With rev-vdW-DF2, we obtain for Sn2PtTe6 (P-3m1) a unit cell volume (Z = 1) of 260.8 Å³.
With LDA+SOC, we obtain for AlBi4In3 (R3m, rhombohedral) a unit cell volume (hexagonal axes) of 856.5 Å³, a number of formula units Z of 3 and a volume per atom of 35.69 Å³.
Calculations on Al2LaSb2 (P-3m1, trigonal) with r2SCAN yield a unit cell volume (5 atoms) of 136.0 Å³ and a volume per atom of 27.20 Å³.
With r2SCAN, we obtain for Al4Cu3O8Rb (R-3m, rhombohedral) a unit cell volume (hexagonal axes) of 503.0 Å³ and a number of formula units Z of 3.
With PBEsol, we obtain for AsP2Sc4Se (P4/mmm, tetragonal) a unit cell volume of 150.7 Å³, a number of atoms in the cell of 8 and a volume per atom of 18.84 Å³.
With r²SCAN+rVV10, we obtain for AlBa2C4LiN8 (P2_12_12_1, orthorhombic) a unit cell volume of 947.2 Å³ and a number of formula units Z of 4.
Calculations on O5V2 (P2_1/m, monoclinic) with r²SCAN+U yield a unit cell volume of 416.1 Å³ and a number of atoms in the cell of 28.
Calculations on C3Gd2 (I-43d, cubic) with r2SCAN yield a unit cell volume (40 atoms) of 581.2 Å³.
With PBEsol, we obtain for C11b HfPd2 (remark: doubtful: it relaxed to a cell whose proportions differ from the given one's by over 8%) a unit cell volume (Z = 2) of 99.12 Å³.
With PBEsol, we obtain for Heusler Ni2MnSn (Fm-3m) a unit cell volume of 211.9 Å³, a number of atoms in the cell of 16 and a volume per atom of 13.24 Å³.
Calculations on Sr2Ir3PtGa4 (P-4m2) with r2SCAN yield a unit cell volume of 190.7 Å³, a number of atoms in the cell of 10 and a volume per atom of 19.07 Å³.
Calculations on Co5Mg (P-62m, hexagonal) with AM05 yield a unit cell volume of 67.31 Å³ and a number of atoms in the cell of 6.
Calculations on Hf3N4 (C2/m, monoclinic) with PET-MAD-S 1.6 (machine-learned potential) yield a unit cell volume of 182.4 Å³ and a number of formula units Z of 2.
Calculations on SrNi2P4 (Fddd) with r2SCAN yield a unit cell volume of 933.0 Å³ and a number of atoms in the cell of 56.
Calculations on ScPdCu4 (F-43m) with r2SCAN yield a unit cell volume of 321.9 Å³ and a number of formula units Z of 4.
Calculations on AgAuSc (I4mm, tetragonal) with PBEsol yield a unit cell volume of 107.3 Å³ and a number of formula units Z of 2.
With OFR2, we obtain for RuYZn4 (F-43m, cubic) a unit cell volume (24 atoms) of 363.3 Å³ and a volume per atom of 15.14 Å³.
With r2SCAN, we obtain for CMo2Sn (P-6m2, hexagonal) a unit cell volume of 57.99 Å³ and a number of atoms in the cell of 4.
Calculations on C4VW3 (P-6m2, hexagonal) with PET-OMat-S (machine-learned potential) yield a unit cell volume of 82.13 Å³ and a number of formula units Z of 1.
With r2SCAN, we obtain for Pd4Se (P-421c) a unit cell volume (10 atoms) of 158.2 Å³.
Calculations on Zn8Se3STe4 (I-4m2) with Stillinger-Weber (force field) yield a unit cell volume of 808.7 Å³, a number of formula units Z of 2 and a volume per atom of 25.27 Å³.
Calculations on F3IK4 (Pm-3m, cubic) with PET-OMAD-S (machine-learned potential) yield a unit cell volume (8 atoms) of 224.6 Å³.
With r2SCAN, we obtain for Ag5Sn (R32) a unit cell volume (hexagonal axes) of 328.2 Å³ and a number of formula units Z of 3.
With PBEsol, we obtain for L12 Fe3Ni (Pm-3m, cubic) a unit cell volume (4 atoms) of 42.27 Å³ and a volume per atom of 10.57 Å³.
With PBE, we obtain for Ba3HfNb2O9 (P4/mmm, tetragonal) a unit cell volume of 214.9 Å³ and a number of atoms in the cell of 15.
Calculations on 3R-AgGaO2 with r²SCAN+D3(BJ) yield a unit cell volume (hexagonal axes) of 142.0 Å³, a number of formula units Z of 3 and a volume per atom of 11.84 Å³.
Calculations on Ca3Se8Sr (P2, monoclinic) with r2SCAN yield a unit cell volume (12 atoms) of 321.5 Å³.
Calculations on Au3Cu4PdSn4 (Amm2, orthorhombic) with PBE yield a unit cell volume of 439.8 Å³ and a number of formula units Z of 2.
With r2SCAN, we obtain for BaInMg2Rh (P4/mmm, tetragonal) a unit cell volume (Z = 1) of 134.9 Å³.
With PBEsol, we obtain for DyLi2Pb (Fm-3m) (remark: doubtful) a unit cell volume of 325.4 Å³ and a number of atoms in the cell of 16.
With r²SCAN+rVV10, we obtain for ZrSnS4 (C2/m) a unit cell volume of 595.2 Å³, a number of atoms in the cell of 24 and a volume per atom of 24.80 Å³.
With r2SCAN, we obtain for Sm2Pd2In (P4/mbm) a unit cell volume of 229.0 Å³ and a number of atoms in the cell of 10.